| Compound | Space group | Method | Result |
|---|---|---|---|
| MgRuGa2 | P21/c | r²SCAN | shear elastic modulus 47.0 GPa; Young's modulus (Y) 123 GPa; Poisson's ratio σ 0.30; ρ_calc 6.68 g/cm³; bulk modulus 102 GPa; Ranganathan–Ostoja-Starzewski anisotropy index 0.46 |
| YHfCu6 | Pmm2 | r²SCAN | shear elastic modulus 32.7 GPa; Young's modulus (Y) 89.5 GPa; Poisson's ratio σ 0.37; ρ_calc 8.98 g/cm³; bulk modulus 109 GPa; Ranganathan–Ostoja-Starzewski anisotropy index 0.22 |
| TcSO6F | P21/c | r2SCAN+rVV10 | shear elastic modulus 13.7 GPa; Young's modulus (Y) 31.8 GPa; Poisson's ratio σ 0.16; ρ_calc 3.44 g/cm³; bulk modulus 15.0 GPa; Ranganathan–Ostoja-Starzewski anisotropy index 0.59 |
| Nb14WIn | P4/mmm | r²SCAN | shear elastic modulus 33.3 GPa; Young's modulus (Y) 94.0 GPa; Poisson's ratio σ 0.41; ρ_calc 9.18 g/cm³; bulk modulus 176 GPa; Ranganathan–Ostoja-Starzewski anisotropy index 1.3 |
| Sr2MgPt4Al3 | P-4m2 | r²SCAN | shear elastic modulus 23.5 GPa; Young's modulus (Y) 65.3 GPa; Poisson's ratio σ 0.39; ρ_calc 8.75 g/cm³; bulk modulus 96.3 GPa; Ranganathan–Ostoja-Starzewski anisotropy index 2.4 |
| BaNi4In6 | I-42m | r²SCAN | shear elastic modulus 47.3 GPa; Young's modulus (Y) 119 GPa; Poisson's ratio σ 0.26; ρ_calc 7.91 g/cm³; bulk modulus 81.6 GPa; Ranganathan–Ostoja-Starzewski anisotropy index 0.12 |
| TiTcB2 | Pnma | r²SCAN | shear elastic modulus 123 GPa; Young's modulus (Y) 319 GPa |
| Rb6Al3H4F11 | Pmmm | r²SCAN | shear elastic modulus 17 GPa; Young's modulus (Y) 42 GPa |
| Sr2AgSi2 | C2/m | r²SCAN | shear elastic modulus 27.6 GPa; Young's modulus (Y) 68.7 GPa; Poisson's ratio σ 0.25; ρ_calc 4.32 g/cm³; bulk modulus 42.2 GPa; Ranganathan–Ostoja-Starzewski anisotropy index 1.0 |
| Li5IrZn2 | Pbam | r²SCAN | shear elastic modulus 16 GPa; Young's modulus (Y) 43 GPa |
| MgHf4N5 | I4/m | r²SCAN | shear elastic modulus 182 GPa; Young's modulus (Y) 443 GPa; Poisson's ratio σ 0.21; ρ_calc 11.8 g/cm³; bulk modulus 258 GPa; Ranganathan–Ostoja-Starzewski anisotropy index 0.10 |
| GaTeF | Pm | r2SCAN+rVV10 | shear elastic modulus 16.7 GPa; Young's modulus (Y) 41.4 GPa; Poisson's ratio σ 0.24; ρ_calc 5.26 g/cm³; bulk modulus 20.2 GPa; Ranganathan–Ostoja-Starzewski anisotropy index 4.5 |
| La6As2P3Se | C2/m | r2SCAN+rVV10 | shear elastic modulus 46.2 GPa; Young's modulus (Y) 115 GPa; Poisson's ratio σ 0.25; ρ_calc 5.65 g/cm³; bulk modulus 76.5 GPa; Ranganathan–Ostoja-Starzewski anisotropy index 0.88 |
| ScHf5N5 | C2/m | r²SCAN | shear elastic modulus 143 GPa; Young's modulus (Y) 357 GPa; Poisson's ratio σ 0.25; ρ_calc 12.1 g/cm³; bulk modulus 240 GPa; Ranganathan–Ostoja-Starzewski anisotropy index 0.06 |
| LiMg8Au6 | R-3 | r²SCAN | shear elastic modulus 25 GPa; Young's modulus (Y) 68 GPa |
| Y4Si3 | I-43d | LDA | shear elastic modulus 49 GPa; Young's modulus (Y) 122 GPa |